TiPdSi (space group P-62m) was studied in r2SCAN+rVV10, where its volume of the conventional unit cell equals 131.8 Å³, its number of atoms in the cell equals 9 and its volume per atom equals 14.64 Å³.
EuPt2Cd2 (space group I4/mmm) was studied in r²SCAN, where its volume of the conventional unit cell equals 219.2 Å³, its number of atoms in the cell equals 10 and its volume per atom equals 21.92 Å³.
Within r²SCAN, ZrVO4 (space group Pc) is found to have a volume of the conventional unit cell (12 atoms) of 128.7 Å³ and a volume per atom of 10.72 Å³.
Within r²SCAN, alpha-ThC2 (space group C2/c) is found to have a volume of the conventional unit cell of 188.0 Å³ and a number of atoms in the cell of 12.
PbThMo10Re2Se6S10 (space group P-1) was studied in r²SCAN, where its volume of the conventional unit cell (30 atoms) equals 586.5 Å³ and its volume per atom equals 19.55 Å³.
Within PBEsol, GeSi2 (space group Cm) is found to have a volume of the conventional unit cell (24 atoms) of 503.7 Å³ and a volume per atom of 20.99 Å³.
CoCuAl (space group P3m1) was studied in SevenNet-0 (machine-learned potential), where its volume of the conventional unit cell (Z = 1) equals 36.98 Å³.
14H-SiC (space group P3m1) was studied in Tersoff (force field), where its volume of the conventional unit cell (28 atoms) equals 290.0 Å³.
ZnTe (space group F-43m) was studied in LDA, where its volume of the conventional unit cell (Z = 4) equals 213.1 Å³.
VNi2Pd (space group P4/mmm) was studied in SCAN+rVV10, where its volume of the conventional unit cell (4 atoms) equals 47.93 Å³.
Within RPBE, AlB2-type HfB2 (space group P6/mmm) is found to have a volume of the conventional unit cell of 30.39 Å³ and a number of atoms in the cell of 3.
Ir4Pt5 (space group I4/mmm) was studied in PBEsol, where its volume of the conventional unit cell equals 261.9 Å³ and its number of formula units Z equals 2.
CuHgBe2AlTe5 (space group C222) was studied in SCAN, where its volume of the conventional unit cell equals 1060 Å³ and its number of atoms in the cell equals 40.
VMo3 (space group Fm-3m) was studied in r²SCAN, where its volume of the conventional unit cell (16 atoms) equals 240.0 Å³.
Fe2W4O11Te2 (space group Cmmm) was studied in r²SCAN, where its volume of the conventional unit cell equals 1225 Å³ and its number of formula units Z equals 4.
Within r²SCAN, Nb6NiCu (space group I4/mmm) is found to have a volume of the conventional unit cell of 261.1 Å³ and a number of atoms in the cell of 16.
CuW3 (space group Immm) was studied in PET-OMAD-S (machine-learned potential), where its volume of the conventional unit cell (8 atoms) equals 118.7 Å³.
Within r²SCAN, K6Zn2O5 (space group C2/m) is found to have a volume of the conventional unit cell (26 atoms) of 511.7 Å³.
Within HSE06, Rb6O2ClBr (space group Cmmm) is found to have a volume of the conventional unit cell of 652.0 Å³ and a number of formula units Z of 2.
FeVSe4 (space group P2_1/m) was studied in r2SCAN+rVV10, where its volume of the conventional unit cell equals 245.3 Å³ and its number of atoms in the cell equals 12.
Y3Mg2Ru (space group Cmmm) was studied in r²SCAN, where its volume of the conventional unit cell equals 596.6 Å³ and its number of atoms in the cell equals 24.
Within PET-OMAD-S (machine-learned potential), SnSi3C2Ge2 (space group Pm) is found to have a volume of the conventional unit cell (8 atoms) of 125.7 Å³.
Within PBE, SbAlPAs (space group Pmm2) is found to have a volume of the conventional unit cell (12 atoms) of 320.1 Å³ and a volume per atom of 26.67 Å³.
Within r²SCAN, CaCo2S4 (space group Fd-3m) is found to have a volume of the conventional unit cell (56 atoms) of 1033 Å³.
Within r2SCANh, Li5Sc4NbRh4CdSn5 (space group Cm) is found to have a volume of the conventional unit cell of 673.6 Å³ and a number of atoms in the cell of 40.
Within MACE-MPA-0 (machine-learned potential), LiVSeS2 (space group Cm) (remark: doubtful: it relaxed to a cell whose proportions differ from the given one's by over 8%) is found to have a volume of the conventional unit cell of 242.1 Å³ and a number of formula units Z of 2.
Within r²SCAN, BaSrH2N2 (space group Amm2) is found to have a volume of the conventional unit cell of 200.7 Å³ and a number of formula units Z of 2.
Within r²SCAN, BaLuF5 (space group I4/mcm) is found to have a volume of the conventional unit cell of 386.1 Å³, a number of atoms in the cell of 28 and a volume per atom of 13.79 Å³.
Within r²SCAN, SrCO3 (space group P-62m) is found to have a volume of the conventional unit cell (15 atoms) of 191.0 Å³.
LaNbS4 (space group C2/c) was studied in PBEsol, where its volume of the conventional unit cell (Z = 4) equals 542.3 Å³.
Within r2SCAN+rVV10, C3H6F3O3SSe2 (space group P-1) is found to have a volume of the conventional unit cell (Z = 2) of 440.3 Å³.
HfSiO4 (space group Cmmm) was studied in AM05, where its volume of the conventional unit cell equals 121.8 Å³ and its number of atoms in the cell equals 12.